First-principles data

Crystal	Symmetry	Functional	Result
rock-salt ScP	Fm-3m	DFT (PBE)	cell volume 149.7 Å³; number of atoms in the cell 8
K2AgPu3O12	R-3m	r2SCAN+U	cell volume (hexagonal axes) 862.4 Å³; number of atoms in the cell 54
InPd2	Pnma, #62	DFT (PBEsol)	cell volume (12 atoms) 193.9 Å³
BiKSe2	C2/c, #15	r2SCAN+rVV10	cell volume 516.6 Å³; number of formula units Z 4
AuRhMg2	P4/mmm, #123	DFT (PBEsol)	cell volume 62.75 Å³; number of atoms in the cell 4
AlYC	Cmcm, #63	r2SCAN+D4	cell volume (12 atoms) 194.9 Å³
FeCaBaH6	F-43m, #216	SevenNet-0 (machine-learned potential)	cell volume 429.3 Å³; number of formula units Z 4
Bi4Sb2Te9	C2/m, #12	PBE+D3(BJ)	cell volume (Z = 2) 988.3 Å³